Computed values

derived from Berry phases for the Born charges (r2SCAN+U) predicts that pyrochlore Lu2V2O7 in Fd-3m has a largest principal Born charge of V of 6.77 e.